Computed values

r²SCAN gives Ba2CaF8 (C2/m, No. 12) (remark: has imaginary modes; without LO-TO splitting) a highest Γ-point phonon frequency of 384 cm⁻¹.
r²SCAN gives Hg2P3Cl (C2/c, No. 15) (300 K) a median free path of the heat carriers of 10 nm, a median group velocity of heat-carrying phonons of 1.6 km s⁻¹ and a thermal-conductivity-weighted median phonon lifetime of 7.6 ps.
r2SCAN+rVV10 gives CsAgPu2S4 (Cmcm, No. 63) a modulus of the Pu atomic spin moment with SO coupling of 4.58 μB and a net spin magnetisation including spin-orbit coupling of 9.72 μB per formula unit.
r²SCAN predicts that SrCaSn2O6 (Pmn21, No. 31) has a maximum thickness-shear-mode (TSM) coupling coefficient k² of 0.5 %, a maximum e31,f of a clamped film of 0.26 C m⁻² and a highest piezoelectric harvester figure of merit of 0.52 GPa.
HSE gives Cs2SrAs2O7 (C2/c, No. 15) a theoretical minimum direct band gap of 5.80 eV and a theoretical band gap including spin-orbit coupling of 5.80 eV.
r2SCAN+rVV10 predicts that HfSeS (P21/m) has a conduction-band effective mass of 0.70 m_e.
TM gives the In_{Zr}^{×} defect in Zr4InGe (P4/mcc, No. 124) (24-atom supercell) an electronic density of states near the Fermi level (within about 0.4 eV) of 0.814 states/eV per atom.
MACE-MPA-0 (machine-learned potential) predicts that Co2Pt8ZnCd (I4/mmm, No. 139) (external pressure of 5 GPa) has a minimum optical phonon frequency ω_min at the Γ point (imaginary modes negative) of 58.58 cm⁻¹.